Simulation summary

| compound | symmetry | system | functional | result |
|---|---|---|---|---|
| BaAl₂SiS₆ | P1 | - | DFT (r2SCAN) | maximum polar-mode LO frequency ωLO 567 cm⁻¹ |
| K₄AgPu₃Se₈ | R3̄m | - | r²SCAN+rVV10 | theoretical band gap Eg of the nonmetallic spin channel 2.04 eV |
| basic copper phosphate (Cu₂(PO₄)(OH)) | P2₁/c | - | DFT (r2SCAN) | effective electron mass at 15° to the a* axis 5.7 m0; electron effective mass along b 16 m0; me* (15° from [001]) 25 m0 |
| CaNiIn₄ | Pmma | - | DFT (r2SCAN) | zz component of the Ca electric-field-gradient tensor in its principal axis system 1.71 ×10²¹ V/m²; calcium electric field gradient (EFG) asymmetry parameter 0.85; size of the Ca NMR quadrupolar coupling CQ 1.69 MHz; frequency of the uppermost Ca NQR line 0.334 MHz; zz component of the Ni electric-field-gradient tensor in its principal axis system -1.28 ×10²¹ V/m²; nickel electric field gradient (EFG) asymmetry parameter 0.87 |
| C₁₆H₄F₁₀N₄ | P1̄ | - | r²SCAN+rVV10 shifted to the HSE06 gap | long-wavelength limit of the optical refractive index n∞ 1.79; electronic dielectric constant 3.21; refractive index at 589 nm 1.86; long-wavelength birefringence 0.573; 589 nm birefringence 0.684; Abbe's number 14 |
| NaAuScTe₃ | Cmcm | - | hybrid DFT (HSE06) | bandgap calculated with spin–orbit coupling (SOC) 0.00 eV |
| Sc₃Ni₃Si | C2/m | - | DFT (r2SCAN) | plasma frequency ωp 2.95 eV; root-mean-square Fermi velocity 2.77 ×10⁵ m/s; resistivity–mean free path product (ρλ) 16.8 ×10⁻¹⁶ Ω m²; minimum plasma energy ħω_p 1.78 eV; maximum plasma frequency 4.14 eV; ρ0λ along the best axis 8.64 ×10⁻¹⁶ Ω m² |
| Zn₂GeSiP₄ | I4̄ | substitutional aluminum on the silicon site (Al_Si), at the defect's most favorable μ limit | r²SCAN with HSE06 band edges | formation energy in the 0 charge state with the Fermi level at the valence band maximum 0.99 eV; formation energy in the -1 charge state with the Fermi level at the valence band maximum 1.03 eV |